## Bi2BaO6 (space group P-31m)
r²SCAN+rVV10 results
volume of the conventional unit cell (9 atoms): 154.9 Å³

## Mo2WTa2 (space group C2/m)
PET-MAD-S 1.6 (machine-learned potential) results
conventional cell volume (10 atoms): 165.9 Å³

## LaRhGa4Si2 (space group P4/mmm)
PET-MAD-S 1.6 (machine-learned potential) results
conventional cell volume (8 atoms): 144.1 Å³
volume per atom: 18.02 Å³

## GeSi4C (space group P3m1)
rev-vdW-DF2 results
unit cell volume (12 atoms): 205.0 Å³